terbium zirconium antimonide (TbZrSb) [No. 139], (103)-oriented surface, outermost layer Sb, subsurface Tb; r²SCAN+rVV10; workfunction: 4.0 eV
Ta4CN3 [Pm-3m], (221) surface, ending in CN (out of Ta2CN) over Ta2N2; r2SCAN; workfunction: 4.9 eV
lanthanum nickel aluminum germanide (La2NiAl4Ge2) [No. 139], (100)-oriented surface, 8.5 Å film; PBEsol; workfunction: 3.6 eV
Mn-Ni-Al compound MnNiAl2 [No. 123], (102)-oriented surface; r2SCAN; workfunction: 4.7 eV